{"compound": "TaNi2Rh", "space_group": "Amm2", "method": "r²SCAN", "real permittivity ε′ at 633 nm": 11, "ε_2 at 633 nm": 37}
{"compound": "Ti3RhGe2", "space_group": "Immm", "method": "r²SCAN", "real permittivity ε′ at 633 nm": -1.2, "ε_2 at 633 nm": 23}
{"compound": "Zr2AsTe", "space_group": "P6_3/mmc", "method": "r²SCAN", "real permittivity ε′ at 633 nm": 2.3, "ε_2 at 633 nm": 14}
{"compound": "TiNbNi2", "space_group": "P4/mmm", "method": "r²SCAN", "real permittivity ε′ at 633 nm": -2.5, "ε_2 at 633 nm": 14}